Simulation summary

[r²SCAN] NpMn2Ge2 in I4/mmm, No. 139: 400–700 nm absorption cross section per volume of a sphere in water in the small-particle limit = 14 μm²/μm³, 700–1350 nm absorption cross section per volume of a sphere in water in the small-particle limit = 4.9 μm²/μm³
[r²SCAN] SrRu4B4 in P4_2/n, No. 86: 400–700 nm absorption cross section per volume of a sphere in water in the small-particle limit = 11 μm²/μm³, 700–1350 nm absorption cross section per volume of a sphere in water in the small-particle limit = 4.9 μm²/μm³
[r²SCAN] NiIr3 in Imm2, No. 44: 400–700 nm absorption cross section per volume of a sphere in water in the small-particle limit = 8.5 μm²/μm³, 700–1350 nm absorption cross section per volume of a sphere in water in the small-particle limit = 2.8 μm²/μm³
[r²SCAN] Sr3Pd8Au in R-3m, No. 166: 400–700 nm absorption cross section per volume of a sphere in water in the small-particle limit = 19 μm²/μm³, 700–1350 nm absorption cross section per volume of a sphere in water in the small-particle limit = 5.3 μm²/μm³
[r²SCAN] YRh3Si2 in Imma, No. 74: 400–700 nm absorption cross section per volume of a sphere in water in the small-particle limit = 17 μm²/μm³, 700–1350 nm absorption cross section per volume of a sphere in water in the small-particle limit = 4.9 μm²/μm³
[r²SCAN] Pd6Sb2As in P-62m: 400–700 nm absorption cross section per volume of a sphere in water in the small-particle limit = 20 μm²/μm³, 700–1350 nm absorption cross section per volume of a sphere in water in the small-particle limit = 6.3 μm²/μm³
[r²SCAN] MgRh2Ge2 in P21/m: 400–700 nm absorption cross section per volume of a sphere in water in the small-particle limit = 14 μm²/μm³, 700–1350 nm absorption cross section per volume of a sphere in water in the small-particle limit = 7.0 μm²/μm³
[r²SCAN] Y4Pd5Pt in C2/m, No. 12: 400–700 nm absorption cross section per volume of a sphere in water in the small-particle limit = 19 μm²/μm³, 700–1350 nm absorption cross section per volume of a sphere in water in the small-particle limit = 6.1 μm²/μm³
[r²SCAN] BaGa2Al2 in I4/mmm, No. 139: 400–700 nm absorption cross section per volume of a sphere in water in the small-particle limit = 12 μm²/μm³, 700–1350 nm absorption cross section per volume of a sphere in water in the small-particle limit = 4.6 μm²/μm³
[r²SCAN] Ti4Ru5Ge in P4/mmm: 400–700 nm absorption cross section per volume of a sphere in water in the small-particle limit = 6.2 μm²/μm³, 700–1350 nm absorption cross section per volume of a sphere in water in the small-particle limit = 2.2 μm²/μm³
[r²SCAN] LaPdGa4 in Cmcm: 400–700 nm absorption cross section per volume of a sphere in water in the small-particle limit = 15 μm²/μm³, 700–1350 nm absorption cross section per volume of a sphere in water in the small-particle limit = 3.6 μm²/μm³
[r²SCAN+U] Mn2Cm2O7 in Fd-3m, No. 227: 400–700 nm absorption cross section per volume of a sphere in water in the small-particle limit = 11 μm²/μm³, 700–1350 nm absorption cross section per volume of a sphere in water in the small-particle limit = 4.9 μm²/μm³